At the r2SCAN+rVV10 shifted to the HSE06 gap level, GeI2Lu2 [#166] shows a calculated absorption threshold measured from the band-gap energy of 0.58 eV, a photon energy hν at the 10 per micron onset of direct absorption of 1.16 eV, an absorption coefficient at 589 nm from direct transitions of 24 per μm and a limiting efficiency of a 0.5-micrometre-thick solar cell based on the direct absorption spectrum of 11.0 %.
According to r2SCAN+rVV10 shifted to the HSE06 gap, K3Y2NpS6 [C2/m] has a calculated absorption threshold measured from the band-gap energy of 0.13 eV, a photon energy hν at the 10 per micron onset of direct absorption of 2.63 eV, an absorption coefficient at 589 nm from direct transitions of 0.038 per μm and a limiting efficiency of a 0.5-micrometre-thick solar cell based on the direct absorption spectrum of 18.0 %.